Computed values

At the WC level, AgLiWO4 (space group No. 82) shows a volume per atom of 15.9 Å^3/atom.
At the DFT-r2SCAN level, AcFePH (space group P4/nmm) shows an average volume of actinium atoms by Bader partitioning of 23.9 Å^3, an average volume of iron atoms by Bader partitioning of 12.6 Å^3, an average volume of phosphorus atoms by Bader partitioning of 23.3 Å^3 and an average volume of hydrogen atoms by Bader partitioning of 10.0 Å^3.
At the DFT-PBEsol level, Sn substituting for As in ZrPt5As (space group P4/mmm) (1 in 4) shows a substitution energy E_sub of -0.23 eV.
At the DFT-r2SCAN level, FeNi4Pt3 (space group No. 71) shows an elastic constant C11 of 301 GPa, an elastic constant C12 of 181 GPa, an elastic constant C13 of 183 GPa, an elastic constant C22 of 330 GPa, an elastic constant C23 of 184 GPa and an elastic constant C33 of 318 GPa.
At the r2SCAN+U shifted to the HSE06 gap level, Co2(TeO3)F2 (space group No. 62) shows a n_a(589 nm) of 1.96, a refractive index n_b at 589 nm of 1.98 and a real part of the refractive index for E ∥ c at 589 nm of 1.88.
At the r2SCAN+rVV10 level, F-43m ZnTe(100) on Fm-3m PbS(100) shows a separation work of 0.629 J/m^2, a shortest distance across the interface of 2.36 Å and a dipole-induced potential shift at the interface of 0.858 eV.
At the DFT-r2SCAN level, La3Fe2Si4 (space group No. 12) shows an occupation n_5d per La atom of 2.3, a DOS-weighted average of E − E_F over occupied La 5d states of -2.38 eV, an occupation n_4f per La atom of 0.2, a DOS-weighted average of E − E_F over occupied La 4f states of -1.71 eV, an occupation n_3d per Fe atom of 6.7 and a DOS-weighted average of E − E_F over occupied Fe 3d states of -2.47 eV.
According to DFT-r2SCAN, Zr2Cr3Ir (space group R-3m) (on the lattice of Zr2V3Ir) has a lowest Γ-point phonon frequency excluding acoustic modes (imaginary reported as negative) of 91.23 cm-1.
According to DFT-r2SCAN, HfPd4Zn3 (space group No. 51) has a volume per atom of 15.0 Å^3/atom.
According to DFT-r2SCAN, Rb2TlInO4 (space group No. 10) (+2% biaxial strain parallel to (010), zero out-of-plane strain) has a low-frequency dielectric constant of 13.4.
At the r2SCAN+U level, CaV(PO4)2 (space group No. 12) (remark: has imaginary modes) shows a most negative vibrational frequency of the lattice of -63 cm-1, an ω_max of 1208 cm-1 and a highest zone-center longitudinal optical phonon frequency of 1207 cm-1.
At the DFT-r2SCAN level, Ni4Rh3Zn (space group I4/mmm) shows a shortest Ni–Rh distance of 2.56 Å and a shortest Rh–Zn distance of 2.59 Å.
At the r2SCAN+U level, Mg14ZnCrO16 (space group No. 47) shows a VB effective density of states at 300 K of 2.8e+20 per cm³ and a VB1–VB2 splitting in the spin channel of the VBM of 1.42 eV.
At the DFT-r2SCAN level, KNaThF6 (space group P-3) shows an electron density-of-states effective mass of 9.3 m_e, a N_c at 300 K of 7.1e+20 per cm³, an energy difference between the first and second conduction bands of 0.10 eV, a hole effective mass m_h* of 14 m_e, a hole density-of-states effective mass of 22 m_e and a VB effective density of states at 300 K of 2.6e+21 per cm³.
At the DFT-PBEsol level, IrGaGe2 (space group No. 63) shows a ΔH_f of -0.26 eV/atom.
According to DFT-r2SCAN, Zr3Pt2AuAl3 (space group No. 189) has a Zr-site V_zz of 9.18 ×10²¹ V/m², a Zr quadrupolar asymmetry parameter η_Q of 0.75, a Zr quadrupolar coupling magnitude of 39.1 MHz, a highest Zr NQR frequency of 10.8 MHz, an Al-site V_zz of -1.08 ×10²¹ V/m² and an Al quadrupolar asymmetry parameter η_Q of 0.31.
According to DFT-r2SCAN, Zr13Pd11Cu2Pb13 (space group No. 146) has a volume per atom of 22.1 Å^3/atom.
According to DFT-r2SCAN, Sc2ZrGa (space group No. 123) has a first-neighbor distance r(Sc–Sc) of 3.08 Å and a shortest Zr–Ga distance of 3.08 Å.
At the BEEF-vdW level, Ca15Ge9O32 (space group No. 1) (compare: mixture) shows a BEEF-vdW formation energy of -2.545 eV/atom, a BEEF-vdW ensemble standard deviation of the formation energy of 0.244 eV/atom, an ensemble error estimate for the energy with respect to the mixture of competing phases of 6 meV/atom and a share of ensemble functionals that energetically favor it over the mixture of competing phases of 1 %.
According to DFT-r2SCAN, Y2BiPaO8 (space group No. 10) has a calculated bandgap energy of 0.84 eV.
According to r2SCAN+U, CaCoF5 (space group No. 14) has a net magnetization of 0.00 μB per atom.
At the r2SCAN+rVV10 level, BaAl2Se4 (space group No. 66) (absolute temperature 300 K) shows a phonon frequency below which 50% of the heat is carried for a grain size of 100 nm of 58 cm-1 and a phonon frequency below which 90% of the heat is carried for a grain size of 100 nm of 170 cm-1.
According to DFT-r2SCAN, ScIr3B3 (space group No. 176) has a Sc-site V_zz of 1.00 ×10²¹ V/m², a Sc quadrupolar asymmetry parameter η_Q of 0.00, a Sc quadrupolar coupling magnitude of 5.30 MHz, a highest Sc NQR frequency of 1.14 MHz, a B-site V_zz of -0.67 ×10²¹ V/m² and a B quadrupolar asymmetry parameter η_Q of 0.34.
According to DFT-HSE06, neutral V(Ba) in BaZnO2 (space group No. 63) (32 atoms per supercell, pure elements as reference) (remark: doubtful: it includes the strain energy of another functional's geometry) has a formation energy of 8.45 eV.
At the AM05 level, the (001) face of Au2Ag8In (space group No. 12) (thickness t = 12.5 Å) shows a work function Φ of 4.00 eV.
At the r2SCAN+rVV10 level, MgCoS2 (space group No. 160) shows a net magnetization of 0.00 μB per atom.
At the DFT-HSE06 level, NaSc3Ga4Hf2N10 (space group No. 156) shows a calculated bandgap energy of 0.00 eV.
At the r2SCAN with HSE06 band edges level, V(Dy) in BaDy2PdO5 (space group No. 127) (remark: further charges may be stable) shows a zero-phonon line for electron capture in charge state -2 of 2.92 eV, a lattice relaxation energy for electron capture by the -2 charge state of 0.77 eV, an average vibrational quantum for electron capture by a centre of charge -2 of 60 meV, a Huang–Rhys factor (lower bound) for electron capture in the -2 charge state of 12.9, a classical electron capture barrier for charge state -2 of 1.51 eV and a PL band maximum ħω_max for radiative capture of a CBM electron in charge state -2 of 2.15 eV.
At the DFT-r2SCAN level, Na2InTiS4 (space group No. 10) shows a volume per atom of 20.0 Å^3/atom.
According to DFT (LDA), YZrN2 (space group No. 123) has an electronic density of states near the Fermi level (within about 0.2 eV) of 0.216 states/eV per atom and a Fermi velocity averaged over the Fermi surface of 8.964 10⁵ m/s.
At the DFT-r2SCAN level, Cd2Ta2O7 (space group No. 227) shows a Cd-site V_zz of -16.7 ×10²¹ V/m², a Cd quadrupolar asymmetry parameter η_Q of 0.00, a Ta-site V_zz of 7.89 ×10²¹ V/m², a Ta quadrupolar asymmetry parameter η_Q of 0.00, a Ta quadrupolar coupling magnitude of 605 MHz and a highest Ta NQR frequency of 130 MHz.
At the PET-MAD-S 1.6 (machine-learned potential) level, InTlF6 (space group No. 148) (remark: doubtful: it relaxed to a cell whose proportions differ from the given one's by over 8%) shows a volume per atom of 15.0 Å^3/atom.